Q: What does hybrid DFT (HSE06) give for WPdBaO6 (P312, #149)?
A: The ε_inf is 4.65, the refraction index is 2.16, the refractive index anisotropy (Δn) is 0.521, the reflectance in the transparent region below the gap is 0.134 and the αe is 17.9 Å³ per formula unit.

Task: estimate the hybrid DFT (HSE06) result for CdAgF6 (P-1, #2).
Answer: theoretical electronic band gap 1.84 eV

Task: estimate the r²SCAN+rVV10 with HSE06 band edges result for antisite arsenic on the gallium sublattice (As_Ga) in chalcopyrite-ordered GaInAs2 (growth conditions giving the lowest defect formation energy) (remark: further charges may be stable).
Answer: defect formation energy E^f for a mid-gap Fermi level 1.23 eV

Q: What does DFT (r2SCAN) give for AlNiSi (Pnma, #62)?
A: The reflectivity at 450 nm is 43 %, the reflectivity at 550 nm is 30 %, the reflectivity at 633 nm is 30 % and the reflectivity at 650 nm is 36 %.

Q: What does hybrid DFT (HSE06) give for SnCuEr (P63/mmc, #194) (remark: 4f levels left out)?
A: The theoretical electronic band gap is 0.00 eV.

Task: estimate the DFT (r2SCAN) result for MnSc3C3 (Cmcm, #63).
Answer: unscreened plasma frequency 1.95 eV, root mean square (RMS) electron velocity on the Fermi surface 1.70 ×10⁵ m/s, product of electrical resistivity ρ and carrier mean free path λ 27.0 ×10⁻¹⁶ Ω m², lowest Drude plasma frequency 1.62 eV, largest principal plasma frequency 2.31 eV and ρλ product along the best axis 20.4 ×10⁻¹⁶ Ω m²

Task: estimate the DFT (r2SCAN) result for Pt3Si (Pm-3m, #221).
Answer: bulk modulus 253 GPa

Q: What does DFT (r2SCAN) give for ScGeSe3 (Cmc21)?
A: The cell volume per atom is 24.9 Å³ per atom.

Task: estimate the DFT (r2SCAN) result for InCoY4 (C2/c, #15).
Answer: yttrium 4d occupation number per atom 2.0, Y 4d-band center vs. EF (occupied states) -1.43 eV, cobalt 3d occupation number per atom 7.9, Co 3d-band center vs. EF (occupied states) -1.92 eV, indium 5s occupation number per atom 1.2 and In 5s-band center vs. EF (occupied states) -5.67 eV

Q: What does hybrid DFT (HSE06) give for Nb on Y's site in amorphous Y2O3 (remark: this method missed its lab check; a learned potential made the glass)?
A: The standard deviation over sites of the vertical charge transition level above the VBM, charge +2 to +1 is 0.26 eV, the standard deviation over sites of the vertical charge transition level above the VBM, charge +1 to +2 is 0.24 eV, the standard deviation over sites of the vertical charge transition level above the VBM, charge 0 to +1 is 0.18 eV and the standard deviation over sites of the vertical charge transition level above the VBM, charge -1 to 0 is 0.19 eV.

Q: What does DFT (r2SCAN) give for PtLaPO (P4/nmm, #129)?
A: The real part ε1 of the complex permittivity for 633 nm light is 4.4 and the imaginary relative permittivity (2nk) at 633 nm is 0.70.

Task: estimate the strained cells' levels (r²SCAN, without spin-orbit coupling) result for CdBeGe2P4 (I-4, #82).
Answer: conduction-band deformation potential 2.5 eV

Task: estimate the r²SCAN+rVV10 result for cubic SrPo(100) covered by cubic NbN(100) (remark: this method failed a lab check: work of separation).
Answer: interfacial work of separation 0.657 J/m2

Task: estimate the DFT (r2SCAN) result for MnMg2N2 (C2/m, #12).
Answer: elastic stiffness C11 191 GPa, elastic stiffness C12 72.2 GPa, elastic stiffness C13 33.8 GPa, elastic stiffness C22 219 GPa, elastic stiffness C23 94.1 GPa and elastic stiffness C33 228 GPa

Task: estimate the optB88-vdW result for Ga3Al2InTe3Se3 (Cm, #8) (remark: doubtful: it includes the strain energy of another functional's geometry).
Answer: ΔH_mix relative to InGa5Te3Se3 (Cm) and InAl5Te3Se3 (Cm) -19.98 meV/atom

Task: estimate the r²SCAN with HSE06 band edges result for N on Se's site in CuBSe2 (Pna21) (site 4a at 0.06 0.6 0.66, in the growth that favours it most).
Answer: defect formation energy E^f for a mid-gap Fermi level 1.91 eV

Task: estimate the DFT (r2SCAN) result for Ga2ZnLa (Pnma, #62).
Answer: NN Ga–Ga separation 2.45 Å, shortest Zn–Ga distance 2.56 Å and shortest La–Ga distance 3.14 Å

Q: What does AM05 give for rutile-type NiF2?
A: The maximum atom-resolved spin moment is 1.541 μ_B.
As measured, NiF2 (P42/mnm) has an ordered moment of 2 μB (rutile, for Ni).

Task: estimate the DFT (PBEsol) result for Pt5IrMo2 (Amm2, #38).
Answer: cell volume per atom 14.9 Å³ per atom

Q: What does r²SCAN+rVV10 give for monoclinic Ta2O5(100) covered by orthorhombic Y3Ge5(010)?
A: The shortest interatomic distance across the interface is 2.21 Å and the interfacial dipole is -0.98 eV.

Q: What does HISS give for CoKO2 (P4/nmm, #129) (remark: not the ground state; without LO-TO splitting)?
A: The highest-frequency Γ mode without LO–TO splitting is 849 cm⁻¹.

Q: What does DFT (r2SCAN) give for RuNbP (Pnma, #62)?
A: The theoretical electronic band gap is 0.00 eV.

Q: What does r²SCAN+rVV10 give for La3FeBi (R3m)?
A: The lanthanum 5d occupation number per atom is 2.3, the La 5d-band center vs. EF (occupied states) is -2.20 eV, the lanthanum 4f occupation number per atom is 0.2, the La 4f-band center vs. EF (occupied states) is -1.62 eV, the iron 3d occupation number per atom is 7.0 and the Fe 3d-band center vs. EF (occupied states) is -2.07 eV.

Q: What does DFT (r2SCAN) give for Al2IrNb (P4/mmm, #123)?
A: The reflectivity at 450 nm is 51 %, the reflectivity at 550 nm is 50 %, the reflectivity at 633 nm is 53 % and the reflectivity at 650 nm is 53 %.